{"compound": "monoclinic NbW4S10", "space_group": "Cm", "system": "neutral S vacancy (V_S) (site 3 of 10), 30-atom cell, from the pure elements", "method": "HSE06+D3(BJ)", "remark": "doubtful: it includes the strain energy of another functional's geometry", "E_f [eV]": 4.0}
{"compound": "tetragonal HgZrPd", "space_group": "P4/nmm", "method": "SevenNet-l3i5 (machine-learned potential)", "atomic volume [A^3/atom]": 21}
{"compound": "hexagonal HfAu2", "space_group": "P6_222", "method": "r²SCAN", "net magnetization [Bohr magnetons per atom]": 0.0}
{"compound": "tetragonal MoAgNi2", "space_group": "I4/mmm", "method": "TM", "formation energy [eV per atom]": 0.3}
{"compound": "monoclinic Ti6TaIn3", "space_group": "P2_1/m", "method": "r²SCAN", "N(E_F) with SOC [per eV per atom]": 0.60}
{"compound": "zircon-type hafnium(IV) silicate", "system": "P atom occupying a Si lattice site (P_Si)", "method": "HSE06", "remark": "some electrons of P_Si(-3) may be the host's own", "metastable E(2-/3-) - E_VBM [eV]": 5.81, "metastable E_CBM - E(2-/3-) [eV]": 1.43}
{"compound": "tetragonal GeV4Se8", "space_group": "I-4m2", "system": "neutral Ge vacancy (Vac_Ge), Ge-rich", "method": "r²SCAN", "defect formation energy (no ionic relaxation) [eV]": 1.19, "Δμ_tot [μB]": -2.4}
{"compound": "P63/mmc BN(0001) on I-42d CuGaS2(101)", "method": "r2SCAN+rVV10", "interfacial work of separation [J m⁻²]": 0.268, "shortest interatomic distance across the interface [Å]": 3.12, "interfacial dipole [eV]": -0.255}
{"compound": "C12H20ClN5", "space_group": "P-1", "method": "r2SCAN+rVV10 shifted to the HSE06 gap", "n(589 nm) at 26° from the b axis": 1.56, "refractive index n for 589 nm light polarised at 39° to the c axis": 1.76, "refractive index at 589 nm in a direction 50° from the a axis": 1.83}
{"compound": "rhombohedral Ba2PtZn6Al", "space_group": "R-3m", "method": "r²SCAN", "remark": "metallic, and in good metals electrons carry most of the heat", "B/G": 3.09, "longitudinal sound velocity [km/s]": 3.60, "shear sound velocity [km/s]": 1.71, "v_m [km/s]": 1.92, "θ_D [K]": 203, "minimum lattice thermal conductivity κ_min [W m-1 K-1]": 0.49}
{"compound": "orthorhombic Y3Sc2Cu3", "space_group": "Immm", "method": "r²SCAN", "electron-phonon resistivity at 300 K [micro-ohm cm]": 53}
{"compound": "trigonal TiSn3S4Se4", "space_group": "P3m1", "method": "r²SCAN", "calculated minimum direct band gap [eV]": 0.530}
{"compound": "orthorhombic Tm2FeC4", "space_group": "Ibam", "method": "r²SCAN", "Tm 5d projected DOS at the Fermi level (states/eV per Tm atom)": 0.019, "Fe 3d projected DOS at the Fermi level (states/eV per Fe atom)": 0.051, "C 2p projected DOS at the Fermi level (states/eV per C atom)": 0.011}
{"compound": "hexagonal Cu10Si3", "space_group": "P6_3/m", "method": "r²SCAN", "plasma frequency ω_p [eV]": 5.93, "root-mean-square Fermi velocity [×10⁵ m/s]": 8.95, "ρλ [×10⁻¹⁶ Ω m²]": 12.9, "minimum plasma frequency [eV]": 5.93, "maximum plasma energy ħω_p [eV]": 5.94, "ρλ product along the best axis [×10⁻¹⁶ Ω m²]": 12.3}
{"compound": "NaUGeO5", "space_group": "C2/c", "method": "r2SCAN+U", "average net Bader charge per Na atom [e]": 0.91, "average net Bader charge per U atom [e]": 2.92, "average net Bader charge per Ge atom [e]": 2.47, "average net Bader charge per O atom [e]": -1.26}
{"compound": "cubic LaRhTe", "space_group": "F-43m", "method": "r2SCAN+rVV10 and r2SCAN", "remark": "signs depend on the cell's orientation", "piezoelectric charge constant (d14) [pC/N]": 6.2}